DFT results

| crystal | space group | theory | result |
|---|---|---|---|
| Ga1 Tc1 Ti2 | F-43m | r2SCAN meta-GGA | cell volume V 239.8 Å³; number of formula units Z 4; volume per atom 14.99 Å³ |
| Ba$_{2}$Ag$_{2}$ZnO$_{2}$Se$_{2}$ | #139 | HSE06 hybrid DFT | cell volume V 362.3 Å³; number of atoms in the cell 18 |
| CaAg2Ga3 | P6/mmm | TM | unit cell volume (6 atoms) 112.2 Å³ |
| HgGeF$_{6}$ | #148 | r2SCAN+rVV10 | cell volume V (hexagonal axes, Z = 3) 308.5 Å³; volume per atom 12.85 Å³ |